Computed values

Q: What does r²SCAN+rVV10 give for TbHoCl₆ (C2) (remark: 4f levels left out)?
A: The distance to the convex hull is 31 meV per atom and the D_calc is 3.74 g/cm^3.

Q: What does DFT (r2SCAN) give for Nb₃O₇F (Cmmm)?
A: The distance to the convex hull is 16 meV per atom, the cohesive energy Ec is 6.59 eV per atom and the D_calc is 5.12 g/cm^3.
Measurements on Nb3O7F (Cmmm) find a density of 4.37 g/cm³ (orthorhombic, calculated from X-ray cell).

Q: What does r²SCAN+rVV10 give for Cs4KNaSb2 (P-6m2)?
A: The distance to the convex hull is 20 meV per atom, the cohesive energy Ec is 1.91 eV per atom, the D_calc is 3.70 g/cm^3 and the energy of formation including the spin-orbit interaction is -0.566 eV per atom.

Task: estimate the DFT (r2SCAN) result for MgZnO2 (I-42d).
Answer: distance to the convex hull 69 meV per atom, cohesive energy Ec 4.45 eV per atom and D_calc 4.28 g/cm^3